K2PtSe2 (space group Immm) was studied in r2SCAN+rVV10, where its E above hull equals 0.0 meV per atom, its atomization energy per atom equals 3.74 eV atom⁻¹, its density equals 5.43 g cm⁻³ and its formation energy with SOC equals -1.046 eV atom⁻¹.
Within DFT (r2SCAN), BaHg2O2Cl2 (space group P4/mbm) is found to have an E above hull of 0.0 meV per atom, an atomization energy per atom of 3.12 eV atom⁻¹, a density of 6.92 g cm⁻³ and a formation energy with SOC of -1.518 eV atom⁻¹.
Within r2SCAN+U, Cs2PuCl6 (space group P-3m1) is found to have an E above hull of 0.0 meV per atom and a density of 4.03 g cm⁻³.
Within r2SCAN+U, V3O5 (space group P-1) is found to have an E above hull of 0.0 meV per atom and a density of 4.69 g cm⁻³. Experimentally, V3O5 (P2/c) has a density of 4.73 g/cm³.
Within r2SCAN+rVV10, C13H13AgN4O4S (space group P-1) is found to have an E above hull of 314 meV per atom, an atomization energy per atom of 4.80 eV atom⁻¹ and a density of 2.01 g cm⁻³.
Within DFT (r2SCAN), RbPdU2S4 (space group Cmcm) is found to have an E above hull of 12 meV per atom, an atomization energy per atom of 5.06 eV atom⁻¹, a density of 6.75 g cm⁻³ and a formation energy with SOC of -1.597 eV atom⁻¹.
Within r2SCAN+rVV10, MnNb2S6 (space group C2/m) is found to have an E above hull of 77 meV per atom, an atomization energy per atom of 4.97 eV atom⁻¹ and a density of 4.11 g cm⁻³.
Within DFT (r2SCAN), LaCuSnS3 (space group P2_1/m) is found to have an E above hull of 77 meV per atom, an atomization energy per atom of 4.55 eV atom⁻¹, a density of 4.66 g cm⁻³ and a formation energy with SOC of -1.222 eV atom⁻¹.
C6H8I4N4Pb (space group C2/c) was studied in r2SCAN+rVV10, where its E above hull equals 148 meV per atom, its atomization energy per atom equals 4.26 eV atom⁻¹, its density equals 3.61 g cm⁻³ and its formation energy with SOC equals -0.199 eV atom⁻¹.
CsAlP2O7 (space group P2_1/c) was studied in DFT (r2SCAN), where its E above hull equals 0.0 meV per atom, its atomization energy per atom equals 5.52 eV atom⁻¹ and its density equals 3.72 g cm⁻³.
K5Na3Cl8 (space group R-3m) was studied in r2SCAN+rVV10, where its E above hull equals 24 meV per atom, its atomization energy per atom equals 3.37 eV atom⁻¹ and its density equals 2.11 g cm⁻³.
Within r2SCAN+rVV10, CsRbSe (space group Pnma) is found to have an E above hull of 0.0 meV per atom, an atomization energy per atom of 2.75 eV atom⁻¹ and a density of 4.11 g cm⁻³.